Calculated properties

compound	space group	functional	result
Y5O4(TeO3)2Br3	C2/m	DFT (r2SCAN)	m*_DOS (electrons) 2.4 m_0; effective density of states in the conduction band at 300 K 9.4e+19 cm^-3; energy of the next conduction band above the lowest one 0.60 eV; hole effective mass mh* 3.9 m_0; hole DOS mass mdh 8.1 m_0; Nv at 300 K 5.7e+20 cm^-3
LiMnInF6	P42nm	r2SCAN+U	m*_DOS (electrons) 0.36 m_0; effective density of states in the conduction band at 300 K 5.5e+18 cm^-3; energy offset of the next same-spin conduction band 1.29 eV; energy offset to the CBM of the other spin channel 0.31 eV; hole effective mass mh* 4.0 m_0; hole DOS mass mdh 15 m_0
Al2O3	P21/c	DFT (r2SCAN)	m*_DOS (electrons) 0.40 m_0; effective density of states in the conduction band at 300 K 6.4e+18 cm^-3; energy of the next conduction band above the lowest one 2.45 eV; hole effective mass mh* 3.8 m_0; hole DOS mass mdh 5.0 m_0; Nv at 300 K 2.8e+20 cm^-3
Rb2LiGdCl6	Fm-3m	r2SCAN+rVV10	m*_DOS (electrons) 26 m_0; effective density of states in the conduction band at 300 K 3.4e+21 cm^-3; energy offset of the next same-spin conduction band 0.06 eV; energy offset to the CBM of the other spin channel 0.95 eV; hole effective mass mh* 2.0 m_0; hole DOS mass mdh 7.8 m_0
CaMg14NiO16	Pmmm	r2SCAN+U	m*_DOS (electrons) 13 m_0; effective density of states in the conduction band at 300 K 1.1e+21 cm^-3; energy offset of the next same-spin conduction band 0.25 eV; hole effective mass mh* 8.8 m_0; hole DOS mass mdh 8.5 m_0; Nv at 300 K 6.2e+20 cm^-3
ZrBr2Cl2	P2/c	r2SCAN+rVV10	m*_DOS (electrons) 6.6 m_0; effective density of states in the conduction band at 300 K 4.3e+20 cm^-3; energy of the next conduction band above the lowest one 0.00 eV; hole effective mass mh* 1.5 m_0; hole DOS mass mdh 2.6 m_0; Nv at 300 K 1e+20 cm^-3
K2CuRhCl6	Fm-3m	DFT (r2SCAN)	m*_DOS (electrons) 1.1 m_0; effective density of states in the conduction band at 300 K 2.7e+19 cm^-3; energy of the next conduction band above the lowest one 1.85 eV; hole effective mass mh* 0.65 m_0; hole DOS mass mdh 6.7 m_0; Nv at 300 K 4.4e+20 cm^-3
Sr3Co2NbO9	C2	r2SCAN+U	m*_DOS (electrons) 1.8 m_0; effective density of states in the conduction band at 300 K 6.1e+19 cm^-3; energy offset of the next same-spin conduction band 0.70 eV; hole effective mass mh* 0.93 m_0; hole DOS mass mdh 1.7 m_0; Nv at 300 K 5.4e+19 cm^-3